CoNbSc (No. 12)
functional: DFT-r2SCAN
L*: 79
redness (a*): 1
b* value: -1
chroma in the CIE L*a*b* colour space: 1

film of orthorhombic OsAs2(010) on orthorhombic MgB7(001)
functional: r2SCAN+rVV10
interfacial work of separation: 2.29 J/m^2
closest atomic contact across the interface: 2.00 Å
interface dipole (ID): 0.31 eV

AlGa6Ag12 (No. 148)
functional: DFT-r2SCAN
orbital-resolved DOS at EF for Ag 4d (eV⁻¹ per Ag atom): 0.052
orbital-resolved DOS at EF for Ga 4s (eV⁻¹ per Ga atom): 0.10
orbital-resolved DOS at EF for Ga 4p (eV⁻¹ per Ga atom): 0.36
orbital-resolved DOS at EF for Al 3p (eV⁻¹ per Al atom): 0.54

Y11Al20MoO48 (F222)
functional: r2SCAN0
remark: the magnetic order is undecided
saturation magnetisation μ_0M_s: 0.01 T

Bi2PrAg3 (No. 164)
functional: MACE-MPA-0 (machine-learned potential)
remark: without LO-TO splitting
ω_max(Γ): 113 1/cm

AgPdCrO4 (Imma), at 300 K
functional: r2SCAN+U
cubic anharmonicity of the forces at classical thermal amplitudes as a percentage of the harmonic term: 15
Γ_4ph as a percentage of Γ_total for heat-carrying phonons: 6
percentage of κ_lat carried by phonon coherences: 4

GaCuCl4 (No. 82)
functional: DFT-PBEsol
lowest optical-branch frequency at the BZ center (negative for an imaginary mode): 54.58 1/cm

Zr3O3N2 (No. 36)
functional: DFT-r2SCAN
effective hole mass along the crystallographic c axis: 1.1 mₑ
hole effective mass along [010]: 3.1 mₑ
hole effective mass along a: 12 mₑ

Co2Ni3Ir (Cmmm)
functional: DFT-r2SCAN
unscreened Drude plasma energy: 5.28 eV
minimum principal-axis bare plasma energy ħω_p,min: 5.07 eV
plasmonic quality factor −ε1/ε2 at 633 nm: 0.33
opaque-surface solar absorptance α_sol: 31 %
visible light transmission (VLT) through a 10 nm film: 15 %
width of the hyperbolic region: 0.00 eV

Ta2S3 (No. 182)
functional: DFT-HSE06
calculated E_gap: 0.48 eV

Be3Au2Pd (No. 99)
functional: r2SCAN with the coupling to phonons
γ (r2SCAN): 4.92 mJ/(mol K²)

Mg2CdTe3 (Cc), (010) surface
functional: DFT-r2SCAN
surface ionization energy: 5.99 eV

GaLa4C (No. 36)
functional: DFT-r2SCAN
DOS(EF): 0.67 per eV per atom

Sn3Ag4Te8 (No. 166)
functional: r2SCAN+rVV10
band center ε_5s − EF of occupied Te states: -11.31 eV
5p-projected electron count per Te site in the occupied bands: 4.4
band center ε_5p − EF of occupied Te states: -2.72 eV

MgGeTe2 (No. 166), germanium on the magnesium site, in the growth regime where the defect forms most readily
functional: r2SCAN+rVV10 with HSE06 band edges
remark: further charges may be stable; Its formation energy is below zero at every Fermi level, so either the crystal takes up this defect in bulk, or a competing phase that would limit it isn't listed
E_f(q = 0, EF = E_VBM): -0.34 eV

CdGaInO4 (No. 160)
functional: r2SCANh
calculated minimum vertical band gap: 1.982 eV

Mn3SiO4F2(010) surface (No. 62), terminated by Mn over F
functional: r2SCAN+U
outward relaxation of surface Mn atoms relative to the slab center: -0.20 Å

bismuth telluride (No. 42)
functional: r2SCAN+rVV10
nearest-neighbour bond length d(Bi–Te): 3.05 Å

ZnCd2CaSe4 (No. 160), at a pressure of 2 GPa
functional: DSH+SOC
calculated minimum vertical band gap: 2.273 eV

CuLi2SbS4 (No. 82)
functional: SevenNet-l3i5 (machine-learned potential)
average volume per atom: 21.4 Å^3/atom

C22H18CoN2O10 (No. 2)
functional: r2SCAN+rVV10
ratio of bulk modulus to shear modulus: 2.73
longitudinal speed of sound: 5.14 km s⁻¹
transverse speed of sound: 2.55 km s⁻¹
average elastic wave velocity vm: 2.86 km s⁻¹
Debye temperature: 411 K
κph,min: 1.3 W/m-K

RhNiZn2 (P4/mmm)
functional: DFT-HSE06
average volume per atom: 12.7 Å^3/atom

brannerite-type zinc metavanadate
functional: r2SCANh
formation energy: -2.34 eV atom⁻¹

SnSrTeO6 (No. 149), calculated at 300 K
functional: DFT-r2SCAN
κph ∥ a: 10 W/m-K
lattice thermal conductivity along [010]: 10 W/m-K
κ_lat (c axis): 4.4 W/m-K